{"compound": "WRe3C2", "space_group": "P-6m2", "method": "DFT (r2SCAN)", "heat of formation [eV per atom]": -0.09}
{"compound": "Ti3VC4 (titanium vanadium carbide)", "space_group": "R-3m", "method": "DFT (r2SCAN)", "modulus of elasticity in shear [GPa]": 208, "elastic modulus [GPa]": 499}
{"compound": "Mg2IrZn2", "space_group": "C2/c", "method": "DFT (r2SCAN)", "unit-cell parameter a [Å]": 9.697, "unit cell dimension b [Å]": 4.842, "lattice parameter c [Å]": 7.053}
{"compound": "Y3Sc4Ir4", "space_group": "Immm", "method": "DFT (r2SCAN)", "incompressibility [GPa]": 109}
{"compound": "Ca2CuCoN2 (calcium copper cobalt nitride)", "space_group": "Pmmm", "system": "evaluated at temperature T = 300 K", "method": "DFT (r2SCAN)", "grain-interior phonon thermal conductivity parallel to a at 100 nm grain size [W/mK]": 22, "intragrain lattice thermal conductivity along b for a grain size of 100 nm [W/mK]": 15, "intragranular κ_lat along the c axis (grain size 100 nm) [W/mK]": 3.9}
{"compound": "SrAg2SnSe2S2", "space_group": "C2", "method": "HSE06 with spin–orbit coupling", "intrinsic σ/τ at 600 K [×10¹⁸ per Ω m s]": 0.00078, "intrinsic σ/τ at 900 K [×10¹⁸ per Ω m s]": 0.021}
{"compound": "HgZn2AsI3", "space_group": "Pmm2", "method": "DD-r2SCANH with spin-orbit coupling", "excess of the smallest direct bandgap over the fundamental bandgap at the DD-r2SCANH level [eV]": 0.02}
{"compound": "Hf2SiO", "space_group": "P63/mmc", "system": "+1% biaxial strain in the (0001) plane", "method": "PET-OMat-S (machine-learned potential)", "V/N [Å³ per atom]": 14.8}
{"compound": "Ti3CrN4", "space_group": "Pm-3m", "method": "WC", "remark": "doubtful: it includes the strain energy of another functional's geometry", "formation energy referenced to the Fm-3m phases of TiN and CrN [meV atom⁻¹]": -30.25}
{"compound": "ordered In0.5Al0.25Ga0.25P0.5Sb0.5", "space_group": "Cm", "system": "(010) biaxial strain, ε∥ = -2.4%, ε⊥ = 0", "method": "AM05", "calculated band-gap energy [eV]": 0.66}
{"compound": "Fe2Ge", "space_group": "P-3m1", "system": "double counting: fixed, bands: r2scan, kelvin: 600", "method": "r2SCAN+DMFT at 600 K with a fixed double counting, paramagnetic", "calculated paramagnetic-phase band gap from dynamical mean-field theory [eV]": 0.0, "maximum persistent local moment μ_loc (one Cartesian component, paramagnetic DMFT) [μ_B]": 2.36, "highest DMFT-calculated instantaneous local moment along the quantization axis [μ_B]": 2.63}
{"compound": "Ba3YRu2O9", "space_group": "P-3m1", "method": "DFT (r2SCAN)", "g(EF) [per eV per atom]": 0.18}
{"compound": "La6Mg23C (lanthanum magnesium carbide)", "space_group": "Fm-3m", "method": "DFT (r2SCAN)", "remark": "metallic, and in good metals electrons carry most of the heat", "electronic thermal conductivity from the Wiedemann–Franz law at 300 K [W/mK]": 4.4, "B/G": 1.70, "longitudinal acoustic velocity [km s⁻¹]": 4.89, "speed of sound (transverse waves) [km s⁻¹]": 2.81, "Debye-averaged speed of sound [km s⁻¹]": 3.12, "Debye temp. [K]": 315, "minimum phonon thermal conductivity [W/mK]": 0.67}
{"compound": "Sr5Bi2Te2", "space_group": "R3", "method": "r2SCAN+rVV10", "heat of formation [eV per atom]": -1.49}
{"compound": "CaSc2TiO6 (calcium scandium titanium oxide)", "space_group": "R3", "system": "(11-20) surface, outermost layer 2 O, subsurface O, from the bulk band edges", "method": "DFT (r2SCAN)", "surface electron affinity [eV]": 2.53}
{"compound": "CeCu2Si2 (cerium copper silicide)", "space_group": "I4/mmm", "method": "DFT (r2SCAN)", "unit-cell parameter a [Å]": 4.066, "lattice parameter c [Å]": 9.748, "mass density [g/cm^3]": 6.662, "average nearest-neighbor distance ⟨dNN⟩ [Å]": 2.522, "minimum distance between any two atoms [Å]": 2.360, "lab value": "a = 4.105, c = 9.933 Å (ThCr2Si2 type)"}
{"compound": "Fe2CoPt2Ni3 intermetallic", "space_group": "P4mm", "system": "Cu_Co defect, 1/4 substitution", "method": "DFT-PBEsol", "unit-cell parameter a [Å]": 3.701, "lattice parameter c [Å]": 7.015, "mean dopant–neighbour distance over the 12 closest atoms [Å]": 2.594, "ΔV/V (per-atom volumes) [%]": 0.277}
{"compound": "Ba2RhO4 (barium rhodium oxide)", "space_group": "I4_1/acd", "method": "DFT (r2SCAN)", "magnetic moment at the Rh site [μ_B]": 0.51}
{"compound": "Tm5Co4Si14 (thulium cobalt silicide)", "space_group": "P2_1/c", "method": "DFT (r2SCAN)", "ρ × λ (worst axis) [×10⁻¹⁶ Ω m²]": 126, "current spin polarization [%]": 21}
{"compound": "Hf6WSi (hafnium tungsten silicide)", "space_group": "Pm-3", "method": "DFT-PBEsol", "density of states within about 0.2 eV of the Fermi energy [states/eV per atom]": 1.507}
{"compound": "Y2NBr2Cl", "space_group": "C2/m", "method": "r2SCAN+rVV10", "unsigned quadrupole coupling constant (QCC) of Cl [MHz]": 6.73, "highest NQR transition frequency for Cl [MHz]": 3.37}
{"compound": "Cs3NaGe2Si2", "space_group": "Pnma", "system": "(011) surface", "method": "DFT (r2SCAN)", "remark": "perhaps lowered by a distortion", "E_surf [J/m^2]": 0.28}
{"compound": "V2SiO4", "space_group": "Fd-3m", "method": "r2SCAN+U", "modulus of elasticity in shear [GPa]": 109, "elastic modulus [GPa]": 277}
{"compound": "BaSc2Sb2 (barium scandium antimonide)", "space_group": "I4/mmm", "method": "r2SCAN+rVV10", "magnetic moment at the Ba site [μ_B]": 0.06, "magnetic moment at the Sc site [μ_B]": 0.51, "magnetic moment at the Sb site [μ_B]": -0.05}
{"compound": "Ti5Ru intermetallic", "space_group": "P4/mmm", "method": "DFT (r2SCAN)", "phonon-limited basal-plane resistivity at 300 K [μΩ-cm]": 45.90, "ρc (phonon-limited, 300 K) [μΩ-cm]": 112.3, "λ": 1.102, "electronic MFP λe (T = 300 K) [nm]": 1.879}
{"compound": "WGe2 (tungsten germanide)", "space_group": "Pnma", "system": "isolated Sb impurity", "method": "DFT (r2SCAN)", "remark": "it replaces Ge", "ΔH_sol at saturation [eV]": 0.79, "ΔV [Å³ per solute atom]": 7.0}
{"compound": "Sr2RhF7", "space_group": "P21/c", "method": "DFT (r2SCAN)", "shortest Rh–F distance [Å]": 1.96, "shortest Sr–F distance [Å]": 2.32}
{"compound": "Mo4AlGeC2", "space_group": "P-6m2", "method": "DFT (r2SCAN)", "bare Drude plasma energy [eV]": 4.70, "lowest bare plasma energy over all polarisations [eV]": 2.00, "lowest plasmon frequency [eV]": 22.35, "negative of the ratio of the real to the imaginary part of the permittivity at 633 nm": 0.34, "αs (opaque sample) [%]": 41, "daylight transmission at 10 nm thickness [%]": 28}
{"compound": "monoclinic Ga2O3", "system": "under biaxial strain of +2% in the (001) plane", "method": "SevenNet-l3i5 (machine-learned potential)", "strain energy Es [meV atom⁻¹]": 8.589, "mean in-plane stress σ∥ (positive = tensile) [GPa]": 6.166}
{"compound": "ilmenite-type ZnSnO3", "space_group": "R-3", "system": "Ce_Zn defect", "method": "r2SCAN with HSE06 band edges", "remark": "further charges may be stable", "number of unpaired spins in charge state +2": 0.00, "number of unpaired spins in charge state +1": 1}
{"compound": "KSbO3-type Bi3Ru3O11", "method": "DFT (r2SCAN)", "Bi phonon band center [cm⁻¹]": 87, "Ru phonon band center [cm⁻¹]": 252, "O phonon band center [cm⁻¹]": 426}
{"compound": "B", "space_group": "Pnnm", "system": "(001) surface, ending in B over B and 3 B", "method": "DFT (r2SCAN)", "E_surf [J/m^2]": 2.69}